First-principles data

## RbCdSb (space group P4/nmm, No. 129)
r²SCAN+rVV10 results
cell volume V: 201.3 Å³
number of atoms in the cell: 6

## Sn4S5Se3 (space group R3m, No. 160)
PBEsol results
cell volume (hexagonal axes): 878.3 Å³
number of formula units Z: 3
volume per atom: 24.40 Å³

## PbMnF6 (space group R-3)
MACE-MPA-0 (machine-learned potential) results
unit-cell volume (hexagonal axes): 374.7 Å³
number of atoms in the cell: 24

## Ca3Zn2P4 (space group C2/m, No. 12)
GAM results
unit-cell volume (Z = 2): 370.7 Å³

## Y2CuGe (space group P21/m, No. 11)
r²SCAN results
unit-cell volume (8 atoms): 179.0 Å³

## NbMo2C2N (space group Amm2)
LDA results
unit cell volume: 123.3 Å³
number of atoms in the cell: 12
volume per atom: 10.27 Å³

## Sr2Ru4GaGeAs2 (space group Amm2, No. 38)
SCAN+rVV10 results
unit-cell volume (Z = 2): 377.5 Å³

## SnB2O3F2 (space group P31m, No. 157)
r²SCAN results
cell volume (8 atoms): 84.16 Å³

## Pd5SnS (space group P4/mmm)
PBEsol results
unit cell volume (Z = 1): 108.6 Å³

## Nb2AsP (space group Pc, No. 7)
r²SCAN results
unit cell volume: 134.0 Å³
number of formula units Z: 2
volume per atom: 16.75 Å³

## A15 trivanadium silicide
HISS results
unit cell volume: 100.6 Å³
number of formula units Z: 2

## geikielite (magnesium titanate)
PBE results
cell volume V (hexagonal axes): 314.8 Å³
number of atoms in the cell: 30
volume per atom: 10.49 Å³